Simulation summary

At the DFT-r2SCAN level, PdAu2Zn2 (R-3m) shows a cell volume V (hexagonal axes) of 232.6 Å³ and a number of atoms in the cell of 15.
At the mBEEF level, Zr₂WSi₂ (No. 127) shows a cell volume V of 167.3 Å³ and a number of formula units Z of 2.
At the DFT-HSE06 level, SrGe₄O₉ (No. 150) shows a cell volume V (42 atoms) of 537.2 Å³.
At the PBE+D3(BJ) level, In₃Ga₅Se₈ (No. 8) shows a cell volume V of 842.2 Å³ and a number of formula units Z of 2.
At the DFT-r2SCAN level, YV₅Co₃ (No. 51) shows a cell volume V of 1038 Å³ and a number of atoms in the cell of 72.
At the DFT-r2SCAN level, InRuO₃ (No. 62) shows a cell volume V (20 atoms) of 222.6 Å³.
According to Tersoff (force field), Ge₅Si₉ (No. 160) has a cell volume V (hexagonal axes, 42 atoms) of 878.2 Å³.
At the optPBE-vdW level, ZnRuPd₆ (No. 123) (remark: doubtful) shows a cell volume V (8 atoms) of 121.6 Å³ and a volume per atom of 15.20 Å³.